Crystal & Symmetry & Functional & HSE06 coherence fraction κ$_{C}$/(κ$_{P}$ + κ$_{C}$) at 300 K [%] & κ$_{L}$ anisotropy (max/min) at 300 K from the HSE06 phonon BTE & Lattice contribution to the thermal conductivity at 300 K, minimized over direction (Boltzmann equation, HSE06 hybrid functional) [W/mK] & Mean phonon Γ/ω (HSE06, 300 K) [%] & Mean phonon thermal conductivity at 300 K from Boltzmann transport with the HSE06 hybrid functional [W/mK] \\
\hline
TlCu$_{3}$O$_{2}$ & I4/mmm, No. 139 & Boltzmann equation in the hybrid HSE06 & 34 & 1.80 & 0.32 & 4.6 & 0.49 \\